When TlBa2Cu2AmO7 (Pmm2) is calculated with r2SCAN+U, the states at the Fermi level is 0.11 per eV per atom.